Computed values

At the DFT-PBE level, orthorhombic cadmium diphosphide shows a conventional cell volume of 287.2 Å³, a number of formula units Z of 4 and a volume per atom of 23.93 Å³. At the PET-OMat-S (machine-learned potential) level, rock-salt LaSb (Fm-3m) shows a conventional cell volume (Z = 4) of 280.9 Å³.